First-principles data

Task: estimate the HSE06 result for F-43m CdSe(100) on F-43m AlSb(100), fit 2 (remark: this method missed its lab check).
Answer: ΔE_c (CdSe relative to AlSb) -1.07 eV